First-principles data

SrHOBr [P63mc] was studied in HSE06 hybrid DFT, where its cell volume V equals 162.9 Å³ and its number of atoms in the cell equals 8.

Al₂LuLaO₆ [P3̄m1] was studied in DFT (PBE), where its cell volume V (10 atoms) equals 125.4 Å³.

Within r2SCAN meta-GGA, SnBa₂Se₃F₂ [Pnma] is found to have a cell volume V (Z = 4) of 829.1 Å³.

Within DFT (PBEsol), ordered Zr₀.₅Ti₀.₅SiO₄ [I4̄m2] is found to have a cell volume V of 248.1 Å³, a number of atoms in the cell of 24 and a volume per atom of 10.34 Å³.

Within HISS, SnCa₂Se₂S₂ [Pbam] is found to have a cell volume V of 340.1 Å³ and a number of atoms in the cell of 14.

Within DFT (PBEsol), AlIn₃P₃Sb [Pm] is found to have a cell volume V of 209.5 Å³, a number of formula units Z of 1 and a volume per atom of 26.19 Å³.

Within r2SCAN meta-GGA, Hg2Zn2Se3S [C2] is found to have a cell volume V of 399.5 Å³ and a number of formula units Z of 2.

KAlH3 [Imm2] was studied in r2SCAN meta-GGA, where its cell volume V equals 363.8 Å³, its number of formula units Z equals 4 and its volume per atom equals 18.19 Å³.

LiGeTaO₅ [C2/c] was studied in DFT (PBEsol), where its cell volume V (Z = 4) equals 403.3 Å³.

Within PET-OMat-S (machine-learned potential), SnAu₄Ca [F4̄3m] is found to have a cell volume V (24 atoms) of 512.1 Å³ and a volume per atom of 21.34 Å³.

Within r2SCAN meta-GGA, HfCsF₅ [P4/m] is found to have a cell volume V (Z = 1) of 151.5 Å³.

CaCsH₂F [P4/mmm] was studied in r2SCAN meta-GGA, where its cell volume V equals 95.08 Å³ and its number of formula units Z equals 1.

ZnO [P4/nmm] was studied in DFT-LDA (remark: doubtful: it relaxed to a cell whose proportions differ from the given one's by over 8%), where its cell volume V (Z = 2) equals 41.49 Å³.

Sn₂Mo [I4/mcm] was studied in OFR2, where its cell volume V equals 245.1 Å³ and its number of atoms in the cell equals 12.

Within r2SCAN+rVV10, YPS4 [P-1] is found to have a cell volume V of 283.4 Å³ and a number of formula units Z of 2.

Within DFT (PBEsol), ScCo2 [Fd-3m] is found to have a cell volume V (24 atoms) of 306.7 Å³ and a volume per atom of 12.78 Å³.